O3-type FeNaO2
functional: DFT-r2SCAN
unit cell volume (hexagonal axes, Z = 3): 126.4 Å³

Cr6Re7 intermetallic in R-3m, #166
functional: DFT-r2SCAN
unit cell volume (hexagonal axes, Z = 3): 512.5 Å³